First-principles data

- CaMg5P4 (space group P-3m1), +2.4% biaxial strain in the (0001) plane, other dimensions held: SevenNet-l3i5+D3(BJ) (machine-learned potential) lowest optical phonon at the zone centre (negative if imaginary) 76.19 cm⁻¹
- Tl3BBr6 (space group Cmc21): r2SCAN+rVV10 nearest neighbours (B–Br) 2.01 Å, nearest neighbours (Tl–Br) 2.98 Å